Calculated properties

Calculations on the Y-Zr-Ni compound YZrNi$_{10}$ [Pmmm] with r2SCAN meta-GGA yield a μ$_{0M}$ of 0.26 T and an electron spin polarisation at ε$_F$ of -46 %. Calculations on potassium iridium oxide (K$_2$IrO$_4$) [C2/m] with r2SCAN meta-GGA yield a DOS near E$_F$ (about ±0.4 eV) of 0.357 states/eV per atom and a spin polarisation in the vicinity of the Fermi level of 72.33 %. Calculations on the Ti-V-In compound Ti$_2$V$_2$In [I4/mmm] with r2SCAN meta-GGA yield a titanium 3d occupation number per atom of 2.9, an occupied Ti 3d band center relative to the Fermi level of -1.51 eV, a vanadium 3d occupation number per atom of 3.9, an occupied V 3d band center relative to the Fermi level of -1.48 eV, an indium 5s occupation number per atom of 1.2 and an occupied In 5s band center relative to the Fermi level of -6.20 eV. With r2SCAN meta-GGA, we obtain for the Ca-La-Pd compound CaLaPd$_6$ [P$\bar{6}$m2] a λ at the reflectance dip of 440 nm and a reflectance at the dip of 44 %. With r2SCAN+rVV10 with HSE06 band edges, we obtain for a fluorine self-interstitial (F$_{i}$) in SrTe$_2$F$_{10}$ [C2/c] (growth conditions giving the lowest defect formation energy) a formation energy at the VBM for charge state 0 of 0.84 eV and a formation energy at the VBM for charge state -1 of 3.89 eV. Calculations on mercury cadmium tungsten selenide (Hg$_3$Cd$_8$WSe$_{12}$) [P1] with r2SCAN+rVV10 yield a maximum atomic magnetic moment μ$_{max}$ of 1.80 μ_B, a μ$_{0M}$ of 0.00 T, an absolute value of the spin polarization at E$_F$ of 0.00 % and an energy change from FM to the most stable non-FM ordering of -28 meV per magnetic atom. Calculations on the Mo-Rh-Ir compound Mo$_2$Rh$_3$Ir$_3$ [Amm2] with r2SCAN meta-GGA yield a CIELAB lightness L* of 84, a CIELAB a* (+ red, − green) of 1, a CIE 1976 b* coordinate of -2 and a C*$_{ab}$ of 2. Calculations on platinum silicide [Cmcm] with PBEsol + SOC yield an electron–phonon mass-enhancement parameter λ of 0.20, a Σλ_ν/λ for the three lowest phonon branches (ν = 1–3) of 61 %, a critical temperature for superconductivity of 0.00 K, an anisotropic superconducting transition temperature of 0.00 K, an electronic specific heat coefficient γ including electron-phonon enhancement of 1.0 mJ/(K² mol of formula units) and a total DOS at the Fermi level (both spins) of 0.18 per eV per atom. In the lab, PtSi (B31, Pnma) shows a superconducting temperature of 0.88 K.